{"formula": "Y12Ni6Sb", "sg": "Im-3, No. 204", "xc": "DFT (r2SCAN)", "cell volume [Å³]": 924.2, "number of atoms in the cell": 38}
{"formula": "LaHfAu2Ga2", "sg": "P-6m2, No. 187", "xc": "DFT (r2SCAN)", "cell volume (Z = 1) [Å³]": 125.2}